When SrIrCu2 (R-3m) is calculated with r2SCAN, the C$_{11}$ is 209 GPa, the C$_{12}$ is 97.2 GPa, the C$_{13}$ is 22.5 GPa, the C$_{33}$ is 113 GPa, the C$_{44}$ is 12.9 GPa and the C$_{14}$ is 10.9 GPa.
When Gd10Si8O3 (P6/mmm) is calculated with r2SCAN, the C$_{11}$ is 166 GPa, the C$_{12}$ is 55.8 GPa, the C$_{13}$ is 51.1 GPa, the C$_{33}$ is 245 GPa and the C$_{44}$ is 65.5 GPa.
We ran r2SCAN+U on ScVSbO6 (C2/c) and found that its C$_{44}$ is 93.9 GPa, its C$_{55}$ is 99.2 GPa, its C$_{66}$ is 102 GPa, its C$_{15}$ is -9.9 GPa, its C$_{25}$ is 13.4 GPa and its C$_{35}$ is 5.4 GPa.
When Y2NiRu (P4/mmm) is calculated with r2SCAN, the C$_{11}$ is 168 GPa, the C$_{12}$ is 72.7 GPa, the C$_{13}$ is 60.2 GPa, the C$_{33}$ is 180 GPa, the C$_{44}$ is 40.6 GPa and the C$_{66}$ is 56.5 GPa.
When PrNiB$_{4}$ (I4/mmm) is calculated with r2SCAN, the C$_{11}$ is 368 GPa, the C$_{12}$ is 108 GPa, the C$_{13}$ is 69.5 GPa, the C$_{33}$ is 462 GPa, the C$_{44}$ is 140 GPa and the C$_{66}$ is 163 GPa.
When Na$_{2}$C$_{2}$O$_{4}$ (P2$_{1}$/c) is calculated with r2SCAN, the C$_{44}$ is 22.2 GPa, the C$_{55}$ is 17.0 GPa, the C$_{66}$ is 17.5 GPa, the C$_{15}$ is 2.3 GPa, the C$_{25}$ is 2.9 GPa and the C$_{35}$ is 14.5 GPa.
When Ba$_{2}$Co$_{5}$Ge$_{4}$ (C2/m) is calculated with r2SCAN, the C$_{44}$ is 48.4 GPa, the C$_{55}$ is 25.3 GPa, the C$_{66}$ is 30.2 GPa, the C$_{15}$ is -5.6 GPa, the C$_{25}$ is -7.6 GPa and the C$_{35}$ is 10.5 GPa.
When Zr$_{5}$Ge$_{2}$Sb (I4/mcm) is calculated with r2SCAN, the C$_{11}$ is 244 GPa, the C$_{12}$ is 67.8 GPa, the C$_{13}$ is 85.3 GPa, the C$_{33}$ is 172 GPa, the C$_{44}$ is 75.5 GPa and the C$_{66}$ is 76.9 GPa.
When tetragonal KSbF$_{6}$ (P4$_{2}$/mcm) is calculated with r2SCAN, the C$_{11}$ is 31.6 GPa, the C$_{12}$ is 20.2 GPa, the C$_{13}$ is 16.3 GPa, the C$_{33}$ is 28.6 GPa, the C$_{44}$ is 0.1 GPa and the C$_{66}$ is 9.4 GPa.
We ran r2SCAN on Y$_{2}$Mg$_{3}$Au$_{2}$ (C2/m) and found that its C$_{11}$ is 103 GPa, its C$_{12}$ is 60.2 GPa, its C$_{13}$ is 47.9 GPa, its C$_{22}$ is 102 GPa, its C$_{23}$ is 50.1 GPa and its C$_{33}$ is 91.9 GPa.
We ran r2SCAN+U+rVV10 on Mo(SO$_{4}$)$_{2}$ (P-1) and found that its C$_{11}$ is 152 GPa, its C$_{12}$ is 10.6 GPa, its C$_{13}$ is 23.3 GPa, its C$_{22}$ is 28.7 GPa, its C$_{23}$ is 8.8 GPa and its C$_{33}$ is 25.5 GPa.
When AuTeO4 (C2/m) is calculated with r2SCAN, the C$_{11}$ is 269 GPa, the C$_{12}$ is -18.6 GPa, the C$_{13}$ is 8.5 GPa, the C$_{22}$ is 316 GPa, the C$_{23}$ is 111 GPa and the C$_{33}$ is 248 GPa.
When YScTe$_{3}$ (P2$_{1}$/m) is calculated with r2SCAN+rVV10, the C$_{44}$ is 21.4 GPa, the C$_{55}$ is 17.6 GPa, the C$_{66}$ is 19.1 GPa, the C$_{15}$ is 1.4 GPa, the C$_{25}$ is 2.0 GPa and the C$_{35}$ is 9.2 GPa.
We ran r2SCAN+rVV10 on GaSe$_{2}$ (P-1) and found that its C$_{11}$ is 81.8 GPa, its C$_{12}$ is 5.8 GPa, its C$_{13}$ is 16.3 GPa, its C$_{22}$ is 36.8 GPa, its C$_{23}$ is 13.1 GPa and its C$_{33}$ is 56.3 GPa.
We ran r2SCAN on Hf$_{10}$C$_{9}$ (C2/c) and found that its C$_{11}$ is 452 GPa, its C$_{12}$ is 108 GPa, its C$_{13}$ is 109 GPa, its C$_{22}$ is 458 GPa, its C$_{23}$ is 104 GPa and its C$_{33}$ is 459 GPa.
We ran r2SCAN+rVV10 on La$_{6}$Bi$_{3}$As$_{2}$Te (C2/m) and found that its C$_{46}$ is -9.6 GPa.
We ran r2SCAN on Ba$_{2}$Zn$_{3}$F$_{10}$ (C2/m) and found that its C$_{46}$ is 1.9 GPa.
When SrNiRhP2 (I-4m2) is calculated with r2SCAN, the C$_{11}$ is 164 GPa, the C$_{12}$ is 43.2 GPa, the C$_{13}$ is 61.0 GPa, the C$_{33}$ is 98.1 GPa, the C$_{44}$ is 30.1 GPa and the C$_{66}$ is 18.2 GPa.
We ran r2SCAN on LiCaP (Pnma) and found that its C$_{44}$ is 53.8 GPa, its C$_{55}$ is 37.5 GPa and its C$_{66}$ is 49.0 GPa.
We ran r2SCAN+U on Sr$_{2}$AlVO$_{5}$ (Ima2) and found that its C$_{44}$ is 75.3 GPa, its C$_{55}$ is 66.8 GPa and its C$_{66}$ is 74.7 GPa.
We ran r2SCAN on Y$_{2}$ScAl$_{2}$ (P4/mbm) and found that its C$_{11}$ is 117 GPa, its C$_{12}$ is 33.4 GPa, its C$_{13}$ is 51.9 GPa, its C$_{33}$ is 85.4 GPa, its C$_{44}$ is 61.5 GPa and its C$_{66}$ is 54.6 GPa.
When Ag$_{2}$Zn$_{6}$Ga$_{3}$ (P-1) is calculated with r2SCAN, the C$_{24}$ is 12.4 GPa, the C$_{25}$ is 14.8 GPa, the C$_{26}$ is 0.6 GPa, the C$_{34}$ is 5.8 GPa, the C$_{35}$ is 1.5 GPa and the C$_{36}$ is 6.8 GPa.
When RhPt$_{2}$Al$_{4}$ (R-3m) is calculated with r2SCAN, the C$_{11}$ is 309 GPa, the C$_{12}$ is 118 GPa, the C$_{13}$ is 111 GPa, the C$_{33}$ is 302 GPa, the C$_{44}$ is 94.5 GPa and the C$_{14}$ is -1.2 GPa.
We ran r2SCAN+rVV10 on RhS$_{2}$O$_{6}$F$_{2}$ (P-1) and found that its C$_{24}$ is -8.4 GPa, its C$_{25}$ is -2.9 GPa, its C$_{26}$ is 1.9 GPa, its C$_{34}$ is 4.1 GPa, its C$_{35}$ is -2.6 GPa and its C$_{36}$ is -0.3 GPa.
When PdIn$_{3}$ (Cmcm) is calculated with r2SCAN, the C$_{44}$ is 27.8 GPa, the C$_{55}$ is 55.8 GPa and the C$_{66}$ is 17.4 GPa.
We ran r2SCAN on Ti$_{8}$C$_{4}$N$_{3}$ (C2/m) and found that its C$_{11}$ is 492 GPa, its C$_{12}$ is 131 GPa, its C$_{13}$ is 133 GPa, its C$_{22}$ is 480 GPa, its C$_{23}$ is 133 GPa and its C$_{33}$ is 486 GPa.
When Co$_{3}$O$_{2}$F$_{4}$ (P-1) is calculated with r2SCAN+U, the C$_{11}$ is 152 GPa, the C$_{12}$ is 110 GPa, the C$_{13}$ is 102 GPa, the C$_{22}$ is 183 GPa, the C$_{23}$ is 95.2 GPa and the C$_{33}$ is 229 GPa.
We ran r2SCAN on HfZrRhCu (Amm2) and found that its C$_{11}$ is 223 GPa, its C$_{12}$ is 154 GPa, its C$_{13}$ is 124 GPa, its C$_{22}$ is 146 GPa, its C$_{23}$ is 115 GPa and its C$_{33}$ is 239 GPa.
We ran r2SCAN+U on BiMnVO$_{5}$ (P-1) and found that its C$_{11}$ is 101 GPa, its C$_{12}$ is 34.0 GPa, its C$_{13}$ is 33.2 GPa, its C$_{22}$ is 112 GPa, its C$_{23}$ is 30.2 GPa and its C$_{33}$ is 106 GPa.
When PtAg$_{2}$Zn$_{5}$ (I4/mmm) is calculated with r2SCAN, the C$_{11}$ is 167 GPa, the C$_{12}$ is 89.1 GPa, the C$_{13}$ is 118 GPa, the C$_{33}$ is 134 GPa, the C$_{44}$ is 65.3 GPa and the C$_{66}$ is 42.9 GPa.
We ran r2SCAN on ZrPt$_{6}$Zn$_{5}$ (Cmmm) and found that its C$_{11}$ is 260 GPa, its C$_{12}$ is 167 GPa, its C$_{13}$ is 154 GPa, its C$_{22}$ is 264 GPa, its C$_{23}$ is 159 GPa and its C$_{33}$ is 259 GPa.
We ran r2SCAN+U on SmCrO$_{3}$ (Pnma) and found that its C$_{11}$ is 289 GPa, its C$_{12}$ is 121 GPa, its C$_{13}$ is 167 GPa, its C$_{22}$ is 363 GPa, its C$_{23}$ is 129 GPa and its C$_{33}$ is 322 GPa.